At the r2SCAN + spin-orbit coupling level, conduction electrons in IrAsSe (Pca21) shows a maximum power factor divided by relaxation time at 300 K of 6.8 ×10¹⁰ W/(m K² s), a maximum power factor divided by relaxation time at 600 K of 24 ×10¹⁰ W/(m K² s) and a maximum power factor divided by relaxation time at 900 K of 45 ×10¹⁰ W/(m K² s).